Simulation summary

MgCaSrAsP (Cmc21) by r²SCAN+rVV10 → density of states effective mass for electrons 0.50 m0, conduction band effective density of states N_c at 300 K 8.8e+18 cm^-3, ΔE to next CB 1.08 eV, effective mass of holes 0.64 m0, hole DOS effective mass 0.96 m0, effective density of states at the valence band edge at 300 K 2.4e+19 cm^-3
PuNaRbS3 (P21/m) by r²SCAN+rVV10 → electron effective mass m* 13.00 m0